Computed values

| Compound | Symmetry | System | Functional | Remark | Result |
|---|---|---|---|---|---|
| RbCuRu2O8 (rubidium copper ruthenium oxide) | No. 148 | - | HSE06 | - | theoretical minimum vertical gap between the valence and conduction bands 0.43 eV |
| Ba4SiAs4 | No. 218 | - | r²SCAN+rVV10 | - | r2SCAN Boltzmann-transport lattice thermal conductivity κ_l along the best-conducting direction at 300 K 1.44 W/(m K) |
| Ca2PdGe3 (calcium palladium germanide) | No. 191 | (11-20) surface plane, top layer CaPdGe, then CaGe2 | r²SCAN | - | vacuum work function 3.8 eV |
| Zr4CoNiBi2 | Pm | - | r²SCAN | - | mean net atomic charge of Zr from Bader analysis 1.38 e; mean net atomic charge of Co from Bader analysis -1.53 e; mean net atomic charge of Ni from Bader analysis -1.54 e; mean net atomic charge of Bi from Bader analysis -1.23 e |
| La4NSe2S | No. 10 | - | r²SCAN+rVV10 | - | luminous transmittance T_lum for a 10 nm thin film 82 %; width of the hyperbolic region 0.00 eV; interband ε_2 averaged over 800–2500 nm 24 |
| SrMg11Pd | C2/m | - | r²SCAN | - | plasma energy 4.77 eV; RMS Fermi velocity 6.18 ×10⁵ m/s; λ × ρ_0 14.7 ×10⁻¹⁶ Ω m²; min. plasma freq. 4.57 eV; ω_p,max 5.03 eV; product of resistivity and electron mean free path along the most favourable axis 13.8 ×10⁻¹⁶ Ω m² |
| HfTa3C4 (hafnium tantalum carbide) | No. 221 | - | PBEsol+SOC | - | bulk resistivity at room temperature 16 uOhm cm |
| SrZrV2O8 | C2/m | - | r²SCAN | - | static dielectric constant κ 16 |
| WMoTe4 (tungsten molybdenum telluride) | No. 35 | - | vdW-DF | - | volume per atom 29 Å³/atom |
| intermetallic WMo3 | No. 225 | interstitial chromium atom (Cr_i) | r²SCAN | - | change in cell volume induced by one extra chromium atom 18.9 Å3; ΔM_tot of the cell on adding one Cr atom 0.00 Bohr magnetons |
| non-crystalline Se56Sb34Ge5S5 | - | - | r²SCAN+rVV10 | a learned potential made the glass | optical dielectric constant 9.35; ε(0) 24.3 |
| Ca4Al2N | Cmmm | (100) surface | r²SCAN | - | molecular H2 adsorption energy (DFT, r2SCAN) -0.08 eV |
| wurtzite-stannite Cu2ZnGeS4 | Pmn21 | - | PBEsol | - | E_form -0.5 eV/atom |
| Pd14Te | P-1 | - | r²SCAN | - | volume per atom 15 Å³/atom |
| FeV4O12 (iron vanadium oxide) | No. 1 | - | r²SCAN+U shifted to the HSE06 gap | - | long-wavelength index of refraction 2.12; high-frequency dielectric constant ε_∞ 4.52; refractive index at a wavelength of 589 nm 2.23; birefringence Δn at long wavelengths 0.179; birefringence (λ = 589 nm) 0.231; photon energy at which the direct absorption coefficient reaches 1 μm⁻¹ 2.85 eV |
| Ir4Si5 | P21/m | at 600 K | r²SCAN | - | median free path of the heat carriers 23 nm; κ-weighted median phonon speed 2.5 km/s; thermal-conductivity-weighted median phonon lifetime 9.1 ps |
| sulvanite-type copper tantalum sulfide | No. 215 | (110) surface plane, top layer a half-occupied layer of Cu2S2, then CuTaS2 | r²SCAN | - | shift of the outer S atoms toward the vacuum, relative to the slab midplane 0.01 angstrom; shift of the outer Cu atoms toward the vacuum, relative to the slab midplane -0.39 angstrom |
| BaMnSi (barium manganese silicide) | No. 129 | - | r²SCAN+rVV10 | - | ρλ along the worst axis 825 ×10⁻¹⁶ Ω m² |
| PN4H8At | No. 125 | - | r²SCAN+rVV10 | - | electron density-of-states effective mass 0.38 mₑ; conduction band effective density of states N_c at 300 K 5.8e+18 cm^-3; energy separation to the next conduction band 1.47 eV; hole effective mass 1.4 mₑ; effective hole mass for density of states calculations 2.5 mₑ; N_v at 300 K 9.6e+19 cm^-3 |
| Mg4Pd15Sb | P4/mmm | - | r²SCAN | - | σ_abs/V for a small spherical nanoparticle in water at λ = 400–700 nm 16 μm²/μm³; σ_abs/V for a small spherical nanoparticle in water at λ = 700–1350 nm 5.0 μm²/μm³ |
| C16H16FNO3 | P21 | - | r²SCAN+rVV10 | - | E_form -0.2 eV/atom |
| Nb4Cu | C2/m | - | PBEsol | - | wavenumber of the lowest-lying optical phonon at the Brillouin zone centre (negative if imaginary) 82.59 cm-1 |
| Ba2LaIrO6 (barium lanthanum iridium oxide) | No. 225 | - | r²SCAN | - | d ln μ/d ln V of the magnetic moment μ 0.07; bulk modulus (K) 138 GPa |
| intermetallic Pt3Ni3Cd2 | No. 47 | - | PBEsol | - | incompressibility 195 GPa |